compound & symmetry & system & method & remark & result \\
\hline
Mo1 O6 W1 & - & nanosheet, isotropic in-plane strain of +1.6% & HSE12s & - & calculated minimum direct band gap 4.336 eV; harmonic mean of the directional hole effective masses 1.103 m₀; strain energy 5.182 meV/atom; average in-plane stress σ_2D (+ tensile, − compressive) 3.150 N/m \\
monoclinic Ag2 Ba3 Sn2(010) surface & C2/m & 9.9 Å slab & r2SCAN meta-GGA & - & mean nearest-neighbour distance 3.076 Å; slab thickness d between the centres of the outermost atoms 7.680 Å; min. internuclear distance 2.789 Å \\
monoclinic Fe5 O8 & C2/m & - & r²SCAN+U & - & m_e* (3° from [001]) 1.6 m₀; conduction-band effective mass 3° off the bc-plane normal 2.5 m₀; electron effective mass along the b axis 3.2 m₀ \\
monoclinic Br6 K1 Ti2 & C2/m & - & r²SCAN+U+rVV10 & - & m(Ti) 1.26 μ_B \\
tetragonal Co2 Hf3 Zn1 & P4/mmm & - & r2SCAN meta-GGA & - & nearest-neighbour bond length d(Hf–Co) 2.74 Å; nearest-neighbour bond length d(Hf–Zn) 2.84 Å \\
Cs4GeSiS6 & Cm & - & r²SCAN+rVV10 & - & B/G ratio 2.35; v_l 2.92 km s⁻¹; shear wave velocity 1.52 km s⁻¹; average sound speed v_avg 1.70 km s⁻¹; T_D 158 K; κ_min 0.32 W/m-K \\
monoclinic Ca1 Cd2 Cs2 S4 & C2/m & - & PET-MAD-S 1.6 (machine-learned potential) & without LO-TO splitting & top zone-centre optical mode 293 cm-1 \\
O in place of As at the interface of ErAs(001) on GaAs(001), ending in As & - & 1.56×10¹⁴ per cm² & HSE06 hybrid DFT & a lone dopant may differ; an idealized interface; the same calculation in r2SCAN failed its lab check on Si and Ge & relative energy (As site in bulk-like GaAs vs. main interface site) 3.13 eV; energy on the As site in the third GaAs atomic layer relative to the main interface site 1.64 eV; E(As site, 1st atomic layer of ErAs) − E(main interface site) 0.00 eV; relative energy (As site in bulk-like ErAs vs. main interface site) 1.20 eV \\
triclinic Mn2 O11 Si4 & P1̄ & - & r²SCAN+U & - & m_e* (8° from [001]) 5.6 m₀; electron effective mass m* along a direction tilted 14° from the reciprocal axis b* 18 m₀; electron effective mass m_e* at 18° from a 28 m₀ \\
triclinic Ga2 O14 P4 Sr1 & P1̄ & - & r2SCAN meta-GGA & - & static dielectric constant ε_0 8.8 \\
monoclinic Cr1 I4 Mn1 & C2/m & - & r²SCAN+U+rVV10 & - & average volume per atom 33.4 Å³/atom \\
chalcopyrite ZnSnAs₂ & - & at T = 300 K & r²SCAN+rVV10 & - & frequency at which the normalised accumulated lattice thermal conductivity reaches 50% 40 cm-1; frequency at which the normalised accumulated lattice thermal conductivity reaches 90% 98 cm-1 \\
tetragonal Ba1 O5 Pd1 Y2 & P4/mbm & - & r2SCAN meta-GGA & - & heat of formation -2.96 eV/atom \\
trigonal Cd2 Mg1 Se1 Te2 & P3m1 & - & revTPSS & - & average volume per atom 32.5 Å³/atom \\
monoclinic Fe2 Ni7 Pt3 & C2/m & - & PBEsol+DMFT & - & calculated energy gap 0.00 eV \\
cubic Li3 S4 Ti1 Tl1 & P4̄3m & - & r²SCAN+rVV10 & - & nearest-neighbour bond length d(Ti–S) 2.24 Å; nearest-neighbour bond length d(Li–S) 2.53 Å; nearest-neighbour bond length d(Tl–S) 3.02 Å \\
tetragonal Au1 Cu1 In4 & P4/mmm & +1% (110) biaxial strain & PET-MAD-S 1.6 (machine-learned potential) & - & lowest zone-centre optic mode frequency (negative when imaginary) 54.14 cm-1 \\
rhombohedral Cl6 Na2 Rb1 U1 & R3 & - & r²SCAN+U & - & ΔE_hull 42 meV/atom; density 3.23 g/cc \\
La2InN3 & C2/c & - & r2SCAN meta-GGA & - & heat of formation -1.01 eV/atom \\
orthorhombic Co1 Ge2 La1 & Cmcm & - & r2SCAN meta-GGA & - & largest site-resolved magnetic moment 1.05 μ_B; saturation magnetisation μ_0M_s 0.00 T; magnitude of the spin polarization at the Fermi level 0.00 %; energetic preference for ferromagnetism over the lowest-lying alternative ordering -33 meV per magnetic atom \\
tetragonal Cu2 Pd9 Sn1 & P4/mmm & - & r2SCAN meta-GGA & - & bulk resistivity times mean free path along the axis where the product is largest 19.2 ×10⁻¹⁶ Ω m² \\
tetragonal Pt1 Ru2 Y3 & P4/mmm & - & PET-OMat-S (machine-learned potential) & without LO-TO splitting & top zone-centre optical mode 206 cm-1 \\
CsRb2YCl6 & P21/c & - & r²SCAN+rVV10 & - & heat of formation -2.50 eV/atom \\
tetragonal Sn1 Te1 Y2 & I4₁/amd & - & r²SCAN+rVV10 & - & intensity reflection coefficient at 450 nm 37 %; intensity reflection coefficient at 550 nm 39 %; intensity reflection coefficient at 633 nm 39 %; intensity reflection coefficient at 650 nm 39 % \\
wurtzite-stannite Cu₂MnSiS₄(010) surface & - & outermost layer 2 S, subsurface 2 Cu & r2SCAN meta-GGA & - & surface formation energy 0.26 J/m² \\
trigonal Ag6 La2 Zn1 & P3̄m1 & - & r2SCAN meta-GGA & - & mean net atomic charge of La from Bader analysis 1.51 e; mean net atomic charge of Ag from Bader analysis -0.49 e; mean net atomic charge of Zn from Bader analysis -0.09 e \\
orthorhombic Ga1 K1 Sb4 & Pnma & temperature: 300 & r²SCAN+rVV10 & - & lattice thermal conductivity along the most conductive direction at 300 K (BTE, r2SCAN) 3.49 W/m-K; lattice contribution to the thermal conductivity at 300 K (directional average, single isotope per element, r2SCAN + BTE) 1.68 W/m-K; four-phonon scattering fraction for heat-carrying modes at 300 K from the Boltzmann transport equation with r2SCAN 10.7 %; mean free path above which phonons carry half of the heat at 300 K (Boltzmann transport, r²SCAN) 18.2 nm; κ_lat along the a axis at 300 K from the phonon Boltzmann equation in r2SCAN 0.76 W/m-K; lattice thermal cond. κ_latt ∥ b (T = 300 K, r2SCAN, Boltzmann eq.) 3.49 W/m-K \\
MgGa & I41/a & - & r2SCAN meta-GGA & - & intensity reflection coefficient at 450 nm 76 %; intensity reflection coefficient at 550 nm 75 %; intensity reflection coefficient at 633 nm 72 %; intensity reflection coefficient at 650 nm 72 % \\
tetragonal Fe1 Ni4 Pd3 & I4/mmm & - & PBEsol+DMFT & - & highest long-lived on-site d-electron moment in the paramagnetic (PM) phase 2.773 μ_B; maximum equal-time d-shell moment 2.923 μ_B \\
Fr2YAgF6 & Fm-3m & - & HSE06 hybrid DFT & - & calculated energy gap 5.16 eV \\
tetragonal Cd1 Hg1 Te2 & I4̄2d & - & r²SCAN+rVV10 & - & shear modulus 13 GPa; Young's modulus (Y) 37 GPa \\
monoclinic B4 Co5 La2 & C2/m & - & r2SCAN meta-GGA & - & average Bader volume of La 19.5 Å3; average Bader volume of Co 12.7 Å3; average Bader volume of B 8.9 Å3 \\